First-principles data

Task: estimate the r2SCAN meta-GGA result for Ga2 Sc1 Ti1 in P4/mmm.
Answer: normalized volume derivative of the magnetic moment, (V/M)(dM/dV) 0.73 and modulus of hydrostatic compression 99.6 GPa

Q: What does MEAM (force field) give for MoPt3 in Pmmn (-0.8% biaxial strain in the (100) plane)?
A: The minimum optical phonon frequency ω<sub>min</sub> at the Γ point (imaginary modes negative) is 59.40 1/cm.

Q: What does r²SCAN+rVV10 give for Al1 Au1 Te2 in P1?
A: The tellurium 5p band centre (filled states only, valence band top at zero) is -2.82 eV.

Task: estimate the r²SCAN, quasi-harmonic to first order result for KTa3O8 in P21/c.
Answer: average linear CTE at 300 K (r2SCAN) 8.5 ppm/°C, mean linear CTE (300–1000 K, r2SCAN) 9.4 ppm/°C, r2SCAN-calculated mean Grüneisen constant at 300 K 0.92 and α<sub>V</sub> B<sub>T</sub> (300 K, r²SCAN) 2.22 MPa/K

Q: What does vdW-DF3-opt2 give for 1T-PtS<sub>2</sub>?
A: The E<sub>form</sub> is -0.42 eV per atom.
As measured, PtS2 (P-3m1) has a formation enthalpy of -26.64 kcal/mol, or -0.3851 eV/atom (298 K).

Task: estimate the r2SCAN meta-GGA result for Sr2Au3Al in Pmm2 (remark: metallic, and in good metals electrons carry most of the heat).
Answer: B/G 2.98, v<sub>l</sub> 3.05 km/s, transverse speed of sound 1.47 km/s, average sound velocity 1.65 km/s, characteristic Debye temperature Θ 167 K and theoretical minimum κ<sub>L</sub> 0.38 W/m-K

Q: What does HSE06 hybrid DFT give for Cl6 Cu1 Li3 in R3?
A: The calculated energy band gap is 1.48 eV.

Task: estimate the r2SCAN meta-GGA result for Mg3 Pd2 Pt1 in P-3m1.
Answer: 4d-projected local density of states at the Fermi level per eV per palladium atom 0.20 and 5d-projected local density of states at the Fermi level per eV per platinum atom 0.22

Task: estimate the r2SCAN meta-GGA result for Nb12 O33 W1 in C2.
Answer: hole effective mass along the b axis 3.5 m_e and m* of holes at 3° from the c-axis 12 m_e

Task: estimate the HSE06 hybrid DFT result for a Sb<sub>Se</sub> center in Ba2 P2 Se6 in P2<sub>1</sub>/c (Wyckoff position 4e at (0.33, 0.52, 0.26)).
Answer: (2+/3+) CTL above the VBM 0.31 eV, (2+/3+) CTL below the CBM 2.82 eV, (+/2+) CTL above the VBM 0.50 eV, (+/2+) CTL below the CBM 2.63 eV, (0/+) CTL above the VBM 0.97 eV and (0/+) CTL below the CBM 2.16 eV

Task: estimate the r²SCAN with HSE06 band edges result for a Ba<sub>i</sub> center in Al4 Ba1 O7 in Pmn2<sub>1</sub> (remark: further charges may be stable).
Answer: ZPL for capture of a valence-band hole (initial charge state +1) 5.13 eV, d<sub>FC</sub> (hole capture, initial charge state +1) 0.77 eV, average phonon energy for hole capture in charge state +1 62 meV, luminescence peak if a centre of charge +1 captures a hole radiatively 4.36 eV and emission linewidth at 300 K for hole capture by the +1 charge state 0.56 eV

Q: What does r²SCAN shifted to the HSE06 gap give for Al2 Ba1 Ge2 O8 in P2<sub>1</sub>/c?
A: The long-wavelength refractive index is 1.61, the electronic contribution to the dielectric constant is 2.60, the 589 nm refractive index is 1.63, the Δn (long-wavelength limit) is 0.011, the double refraction for 589 nm light is 0.012 and the Abbe number is 60.

Task: estimate the GGA-PBEsol result for Be1 Cd2 Mg2 Te5 in R3m.
Answer: elastic constant C<sub>13</sub> 28.68 GPa, elastic constant C<sub>33</sub> 75.13 GPa, elastic constant C<sub>44</sub> 11.91 GPa, Poisson's ratio (Hill) 0.347, longitudinal sound speed in the polycrystalline material 3.511 km/s and v<sub>t</sub> (polycrystal) 1.699 km/s

Q: What does rev-vdW-DF2 give for hexagonal GeSb4Te7 in P-3m1 (remark: doubtful: the gap is so narrow that the bands may be crossed or inverted)?
A: The calculated E<sub>g</sub> (direct) is 0.099 eV.

Q: What does DFT-LDA give for In2Ga3P4Sb in Cm (+2.4% uniaxial strain along [010])?
A: The calculated E<sub>g</sub> (direct) is 0.489 eV.

Task: estimate the HSE06 hybrid DFT result for C1 Ti3 Zn1 in P6<sub>3</sub>/mmc.
Answer: E<sub>form</sub> -0.47 eV per atom

Task: estimate the r2SCAN meta-GGA result for Nb6 O1 in C2/m.
Answer: 4d-projected local density of states at the Fermi level per eV per niobium atom 0.62 and 2p-projected local density of states at the Fermi level per eV per oxygen atom 0.038

Task: estimate the GGA-PBEsol result for Nb3 Rh1 in Fm-3m.
Answer: N(E) within ~0.2 eV of E<sub>F</sub> 0.661 states/eV per atom and average electron speed at the Fermi level 3.628 10⁵ m/s

Q: What does r2SCAN meta-GGA give for Mg3Rh2Pd in Cmmm?
A: The bulk modulus is 121 GPa.

Task: estimate the r²SCAN+rVV10 with HSE06 band edges result for P63/mmc Tm(0001) on R-3m KSmS2(0001) (remark: this method failed a lab check: a barrier's change between two metals on one substrate; 4f levels left out).
Answer: n-type barrier height 2.73 eV and p-type barrier height 0.365 eV

Q: What does r²SCAN+U give for Cl3 Li1 Mn1 in R-3?
A: The m<sub>e</sub>* in the ab plane is 2.8 m_e.

Task: estimate the r2SCAN meta-GGA result for Au1 Cu1 Sb1 in F-43m.
Answer: average Bader volume of Cu 12.2 Å3, average Bader volume of Au 23.0 Å3 and average Bader volume of Sb 23.1 Å3

Task: estimate the mBEEF result for In1 Sb3 Se2 Te4 in R3m (remark: doubtful: it includes the strain energy of another functional's geometry).
Answer: E<sub>form</sub> -0.19 eV per atom

Q: What does r²SCAN+rVV10 give for Ba3 O1 in Cmme?
A: The (ρλ)_max (worst transport axis) is 124 ×10⁻¹⁶ Ω m² and the transport spin polarization P<sub>t</sub> is -4 %.

Q: What does PET-MAD-S 1.6 (machine-learned potential) give for Al5AsSb4 in I-4m2?
A: The minimum optical phonon frequency ω<sub>min</sub> at the Γ point (imaginary modes negative) is 54.45 1/cm, the κ<sub>l</sub>,avg (300 K) is 31.43 W/m-K, the lattice thermal conductivity κ<sub>⊥</sub> (normal to c) at 300 K is 35.38 W/m-K and the lattice thermal conductivity (κ<sub>xx</sub> + κ<sub>yy</sub> + κ<sub>zz</sub>)/3 at 300 K with one isotope per element is 32.13 W/m-K.

Q: What does r²SCAN+rVV10 give for C<sub>3</sub>H<sub>11</sub>IN<sub>2</sub> in P2<sub>1</sub>/c?
A: The energy separation ΔE to the next valence band is 0.00 eV.

Q: What does r²SCAN with spin–orbit coupling give for As2 Ge3 Se6 in R-3m (remark: The undoped crystal's own electrons and holes change the coefficient by 10 μV/K or more up to 10¹⁹ per cm³ at 600 K and up to 10²⁰ at 900 K, and the second set's often at heavier doping and lower temperature too. Those values hang on the gap, and on giving electrons and holes the same relaxation time. r2SCAN usually makes a gap too narrow. HSE06 gives these bands a gap of 0.54 eV)?
A: The σ<sub>aa</sub>/τ at zero doping and T = 300 K is 0.010 ×10¹⁸ per Ω m s, the σ<sub>aa</sub>/τ at zero doping and T = 600 K is 0.63 ×10¹⁸ per Ω m s and the σ<sub>aa</sub>/τ at zero doping and T = 900 K is 2.9 ×10¹⁸ per Ω m s.

Task: estimate the GGA-PBEsol result for Ir1 Mo1 O6 Ru1 in P3m1 ((0001)-plane biaxial strain: -0.5%).
Answer: net spin moment 0.20 μB per atom

Task: estimate the r2SCAN meta-GGA result for Ba4 In2 N1 in I4<sub>1</sub>/amd.
Answer: ω<sub>p</sub> 1.60 eV, r.m.s. Fermi speed 2.45 ×10⁵ m/s, ρ<sub>0λ</sub> product 51.4 ×10⁻¹⁶ Ω m², ω<sub>p</sub>,min 0.72 eV, Drude plasma energy (maximum over directions) 1.89 eV and ρ<sub>0λ</sub> along the best axis 37.1 ×10⁻¹⁶ Ω m²

Task: estimate the CAM-B3LYP result for Ge1 Si6 Sn1 in I-4 ((100)-plane biaxial strain: +1.2%).
Answer: calculated E<sub>g</sub> (direct) 3.639 eV

Q: What does r²SCAN with HSE06 band edges give for a V<sub>Y</sub> center in H6 Na1 Ru1 Y1 in F-43m (growth conditions giving the lowest defect formation energy) (remark: further charges may be stable)?
A: The formation energy E<sub>f</sub> of the defect with charge +3 for a Fermi level at the top of the valence band is 4.24 eV, the formation energy E<sub>f</sub> of the defect with charge +2 for a Fermi level at the top of the valence band is 4.61 eV, the formation energy E<sub>f</sub> of the defect with charge +1 for a Fermi level at the top of the valence band is 5.62 eV, the formation energy E<sub>f</sub> of the defect with charge 0 for a Fermi level at the top of the valence band is 7.06 eV, the formation energy E<sub>f</sub> of the defect with charge -1 for a Fermi level at the top of the valence band is 8.67 eV and the formation energy E<sub>f</sub> of the defect with charge -2 for a Fermi level at the top of the valence band is 11.55 eV.

Task: estimate the r²SCAN+rVV10 result for C22H27CoO6Ti in P1.
Answer: 11 component of the elastic stiffness tensor in Voigt notation 22.5 GPa, 12 component of the elastic stiffness tensor in Voigt notation 5.6 GPa, 13 component of the elastic stiffness tensor in Voigt notation 5.5 GPa, 22 component of the elastic stiffness tensor in Voigt notation 23.0 GPa, 23 component of the elastic stiffness tensor in Voigt notation 8.8 GPa and 33 component of the elastic stiffness tensor in Voigt notation 19.4 GPa